DFT results

Compound	Symmetry	Method	Result
triclinic lanthanum bismuth nickel oxide LaBi3Ni4O12	P1	r2SCAN+U	volume of the conventional unit cell (20 atoms) 236.2 Å³
LaNi2Ga5	Immm	BLYP	cell volume 297.0 Å³; number of atoms in the cell 16
orthorhombic intermetallic Sr3Ir	Cmcm	vdW-DF-cx	conventional cell volume (16 atoms) 552.6 Å³
hexagonal niobium iridium boride NbIr3B2	P6/mmm	PBE	volume of the conventional unit cell (Z = 1) 76.80 Å³
monoclinic Sb4Se3Te3	C2/m	LDA	unit cell volume 579.6 Å³; number of formula units Z 2
cubic Pb4SeS3	Pm-3m	LDA	unit cell volume 204.7 Å³; number of atoms in the cell 8
hexagonal silver antimonide Ag5Sb	P-62m	r2SCAN	conventional cell volume (6 atoms) 111.8 Å³; volume per atom 18.63 Å³
orthorhombic hafnium titanium oxide Hf3TiO8	Pmm2	PBEsol	unit cell volume (12 atoms) 126.8 Å³; volume per atom 10.57 Å³
cubic IrAsTe	P213	vdW-DF2	unit cell volume 272.3 Å³; number of atoms in the cell 12
orthorhombic CdMg3SeTeS2	Pmm2	PBEsol	unit-cell volume 210.8 Å³; number of formula units Z 1; volume per atom 26.35 Å³
tetragonal silver zinc gallium sulfide AgZn2GaS4	I-42m	HSE06	volume of the conventional unit cell (16 atoms) 333.3 Å³
hexagonal intermetallic YZnIn	P63/mmc	PET-MAD-S 1.6 (machine-learned potential)	volume of the unit cell 135.0 Å³; number of formula units Z 2